When amorphous Ge–P–Se–S (21 at.% Ge, 6 at.% P, 65 at.% Se and 8 at.% S) is calculated with r²SCAN+rVV10 (remark: a learned potential made the glass), the mass density (ρ) is 3.926 g/cm³, the Young's modulus (Y) is 14.103 GPa, the average atomic coordination is 2.483, the mean bond distance is 2.345 Å and the formation energy is -0.130 eV per atom.
When orthorhombic Mg2ZnCdTi2O8 (Imm2) is calculated with HSE06, the calculated density is 4.754 g/cm³, the mean NN distance is 1.971 Å, the a-axis length is 6.027 Å, the b lattice parameter is 6.046 Å, the cell parameter along the c axis is 8.631 Å and the mean distance d_avg of the 6 nearest atoms from the Ti site is 1.970 Å.